- Al2SiTe [I-42d, tetragonal], pair: Si Te: a learned potential lowest two-atom swap energy from a machine-learned potential (MLIP-relaxed cells, no DFT relaxation) 0.83 eV, E(lowest other ordering) − E(crystal) from an ML potential (ML-relaxed cells without DFT relaxation, smallest cells only unless clearly negative in another) 8 meV/atom